DFT results

r2SCAN meta-GGA gives TiTa2Si in Cmcm an elastic constant C44 of 76.8 GPa, an elastic constant C55 of 90.7 GPa and an elastic constant C66 of 31.7 GPa.